Computed values

TaGaAs (space group P4/nmm) by DFT (r2SCAN) => shear modulus 90.0 GPa, Young's modulus 226 GPa, Poisson ratio 0.26, density 10.7 g/cm³, hydrostatic bulk modulus 154 GPa, universal anisotropy index 0.62
Cr2NbO6 (space group P42/mnm) by r2SCAN+U => shear modulus 111 GPa, Young's modulus 287 GPa
Cs₃NaAg₂Si₃Te₉ (space group P2₁3) by r2SCAN+rVV10 => shear modulus 4 GPa, Young's modulus 11 GPa
Ti₅Ge (space group Cmmm) by DFT (r2SCAN) => shear modulus 51.3 GPa, Young's modulus 134 GPa, Poisson ratio 0.31, density 5.21 g/cm³, hydrostatic bulk modulus 114 GPa, universal anisotropy index 2.6